Simulation summary

Q: What does DFT (PBEsol) give for CaMgCu$_{2}$P$_{2}$ (P$\bar{3}$m1, no. 164)?
A: The cell volume V (Z = 1) is 97.93 Å³.

Q: What does HSE06+D3 give for Cu$_{2}$CdGeTe$_{3}$Se (Cm, no. 8)?
A: The cell volume V is 416.3 Å³ and the number of atoms in the cell is 16.

Task: estimate the r2SCAN meta-GGA result for HfGeO$_{4}$ (Cmmm, no. 65).
Answer: cell volume V 130.8 Å³ and number of formula units Z 2

Q: What does r2SCAN meta-GGA give for Sc$_{4}$N$_{2}$Se$_{3}$ (C2/m, no. 12)?
A: The cell volume V (18 atoms) is 343.3 Å³.

Task: estimate the DFT (PBEsol) result for chalcopyrite CdGeP2 (I-42d).
Answer: cell volume V 354.6 Å³, number of atoms in the cell 16 and volume per atom 22.16 Å³

Task: estimate the HSE06 hybrid DFT result for TlSbP$_{2}$S$_{6}$ (P2$_{1}$, no. 4).
Answer: cell volume V 525.6 Å³ and number of formula units Z 2

Q: What does TM give for ScAuHg (P4/mmm, no. 123)?
A: The cell volume V (6 atoms) is 116.1 Å³.

Task: estimate the r²SCAN+U result for Li$_{4}$NiFe$_{3}$O$_{8}$ (Cm, no. 8).
Answer: cell volume V (Z = 2) 346.9 Å³

Task: estimate the HSE06 hybrid DFT result for Al$_{2}$GaAs$_{3}$ (R3, no. 146).
Answer: cell volume V (hexagonal axes, 36 atoms) 826.1 Å³ and volume per atom 22.95 Å³

Q: What does PET-OMat-S (machine-learned potential) give for Mg$_{2}$Zn$_{2}$TeSe$_{3}$ (R3m, no. 160)?
A: The cell volume V (hexagonal axes) is 646.3 Å³ and the number of formula units Z is 3.

Q: What does HSE06 hybrid DFT give for KY(SO$_{4}$)$_{2}$ (C2/m, no. 12)?
A: The cell volume V (Z = 2) is 399.4 Å³.

Task: estimate the r2SCAN meta-GGA result for Ga$_{7}$P$_{4}$As$_{2}$Sb (R3m, no. 160).
Answer: cell volume V (hexagonal axes, Z = 3) 927.9 Å³

Task: estimate the HSE06 hybrid DFT result for NpH$_{2}$ (Fm$\bar{3}$m, no. 225) (remark: not the ground state).
Answer: cell volume V (Z = 4) 140.6 Å³

Q: What does r2SCAN meta-GGA give for Y$_{2}$ScSi$_{2}$ (P4/mbm, no. 127)?
A: The cell volume V is 223.2 Å³ and the number of atoms in the cell is 10.

Q: What does DFT (PBEsol) give for AgCuAl (I4mm, no. 107)?
A: The cell volume V is 85.15 Å³, the number of formula units Z is 2 and the volume per atom is 14.19 Å³.

Q: What does r2SCAN meta-GGA give for Zn$_{8}$I$_{2}$O$_{15}$ (P$\bar{3}$1m, no. 162)?
A: The cell volume V (Z = 1) is 266.0 Å³.

Q: What does DFT (PBEsol) give for MgSnCl$_{6}$ (R$\bar{3}$, no. 148)?
A: The cell volume V (hexagonal axes, 24 atoms) is 558.7 Å³ and the volume per atom is 23.28 Å³.

Q: What does DFT (PBEsol) give for Sr$_{2}$HfSnO$_{6}$ (P4/mmm, no. 123)?
A: The cell volume V is 135.8 Å³ and the number of atoms in the cell is 10.

Q: What does DFT-LDA give for B11 TiCu?
A: The cell volume V is 53.28 Å³, the number of atoms in the cell is 4 and the volume per atom is 13.32 Å³.

Q: What does r2SCAN meta-GGA give for HfZrOs4Si2 (P4/mmm)?
A: The cell volume V is 119.5 Å³, the number of formula units Z is 1 and the volume per atom is 14.94 Å³.

Task: estimate the r²SCAN+rVV10 result for C$_{10}$H$_{8}$ClMnN$_{3}$O$_{2}$ (P$\bar{1}$, no. 2).
Answer: cell volume V 536.5 Å³ and number of atoms in the cell 50

Task: estimate the r²SCAN+rVV10 result for VCr$_{3}$Rh$_{20}$ (Fmm2, no. 42).
Answer: cell volume V 1272 Å³ and number of atoms in the cell 96

Task: estimate the rev-vdW-DF2 result for B2 RuAl (Pm-3m).
Answer: cell volume V 27.06 Å³ and number of formula units Z 1

Task: estimate the r2SCAN meta-GGA result for Cd$_{4}$SnTe$_{5}$ (Imm2, no. 44).
Answer: cell volume V 744.6 Å³, number of atoms in the cell 20 and volume per atom 37.23 Å³

Q: What does vdW-DF-cx give for rhombohedral B$_{4}$C?
A: The cell volume V (hexagonal axes) is 333.9 Å³ and the number of atoms in the cell is 45.

Q: What does r²SCAN+U give for VOF$_{2}$ (C2, no. 5)?
A: The cell volume V (48 atoms) is 598.6 Å³.

Q: What does DFT (PBEsol) give for Ga4NPAs2 (C2)?
A: The cell volume V is 297.3 Å³ and the number of atoms in the cell is 16.

Q: What does DFT (PBEsol) give for CsKLa$_{2}$O$_{4}$ (Pm, no. 6)?
A: The cell volume V is 157.4 Å³ and the number of formula units Z is 1.

Q: What does DFT (PBE) give for UIr2Zn3 (P6/mmm)?
A: The cell volume V (6 atoms) is 100.3 Å³ and the volume per atom is 16.72 Å³.

Task: estimate the HSE06+D3 result for InNHF (Pmn2$_{1}$, no. 31).
Answer: cell volume V (Z = 2) 88.96 Å³ and volume per atom 11.12 Å³

Q: What does r2SCAN meta-GGA give for Y5Os2O12 (C2/m)?
A: The cell volume V (38 atoms) is 497.4 Å³.

Task: estimate the r²SCAN+rVV10 result for TaPd$_{6}$Sn (P4/mmm, no. 123).
Answer: cell volume V 123.5 Å³, number of formula units Z 1 and volume per atom 15.44 Å³